Compound, Symmetry, Method, Result
ScZnInO4, R3m, MACE-MPA-0 (machine-learned potential), "volume of the conventional unit cell (hexagonal axes, Z = 3) 275.0 Å³"
PbZn4SSe4, R3m, r²SCAN+rVV10, "volume of the conventional unit cell (hexagonal axes, Z = 3) 726.9 Å³"
Y2Co17H3, R-3m, r²SCAN, volume of the conventional unit cell (hexagonal axes) 726.0 Å³; number of atoms in the cell 66
Co8Ni, I4/mmm, MACE-MPA-0 (machine-learned potential), volume of the conventional unit cell 196.5 Å³; number of formula units Z 2
ZrNbO4F, C2/m, r²SCAN, volume of the conventional unit cell 487.8 Å³; number of formula units Z 4; volume per atom 17.42 Å³
AgInSe2 (silver indium selenide), R-3m, GGA-PBEsol, volume of the conventional unit cell (hexagonal axes) 260.0 Å³; number of atoms in the cell 12
Na3LiGa4Si8O24, P2, r²SCAN, volume of the conventional unit cell 415.2 Å³; number of formula units Z 1
SrHfTe3, C2, r²SCAN+rVV10, volume of the conventional unit cell (Z = 4) 723.4 Å³
InB4N5, R3m, r²SCAN, volume of the conventional unit cell (hexagonal axes) 229.2 Å³; number of atoms in the cell 30
LaBi2Pb, P4/mmm, BLYP, volume of the conventional unit cell 140.0 Å³; number of formula units Z 1
YCoAl, Pnma, GGA-PBEsol, volume of the conventional unit cell 206.9 Å³; number of formula units Z 4
BaSr3N2Br2, Pm, GGA-PBEsol, volume of the conventional unit cell (8 atoms) 199.8 Å³; volume per atom 24.98 Å³
MnSi2 (manganese disilicide), P6422, GGA-PBEsol, volume of the conventional unit cell (9 atoms) 103.2 Å³; volume per atom 11.46 Å³
RuRhAl4, Cmmm, BEEF-vdW, volume of the conventional unit cell (12 atoms) 170.4 Å³
h-yttrium indium oxide, -, HSE, volume of the conventional unit cell 417.9 Å³; number of atoms in the cell 30
SrRhAs2, Imm2, r²SCAN, volume of the conventional unit cell (16 atoms) 356.0 Å³